Calculations on Sn3STe2 (I4/mmm) with MACE-MPA-0 (machine-learned potential) yield a unit cell volume (Z = 2) of 362.5 Å³. Calculations on PtSrP2O7 (Imma) with DFT (r2SCAN) yield a unit cell volume (44 atoms) of 603.7 Å³ and a volume per atom of 13.72 Å³. With DFT (r2SCAN), we obtain for PtSi2 (P2_1/c) a unit cell volume of 192.0 Å³ and a number of formula units Z of 4. Calculations on Sn4SiS4Se6 (P3m1) with HSE06+D3 yield a unit cell volume of 364.0 Å³ and a number of atoms in the cell of 15. With PET-OMat-S (machine-learned potential), we obtain for SnSiO4 (I-4) a unit cell volume of 221.4 Å³ and a number of formula units Z of 2. Calculations on Cs2AgCrCl6 (P-3m1) with DFT (LDA) yield a unit cell volume of 256.1 Å³ and a number of formula units Z of 1. With DFT (r2SCAN), we obtain for GaAsS3Se (P1) a unit cell volume of 151.4 Å³ and a number of formula units Z of 1. With SevenNet-l3i5 (machine-learned potential), we obtain for SnSi2O6 (C222) a unit cell volume of 297.9 Å³ and a number of formula units Z of 2.